Computed values

| Formula | Symmetry | Functional | Cell volume V [Å³] | Number of atoms in the cell | Volume per atom [Å³] |
|---|---|---|---|---|---|
| beta-aluminum titanate | Cmcm | r2SCAN+rVV10 | 322.9 | 32 | 10.09 |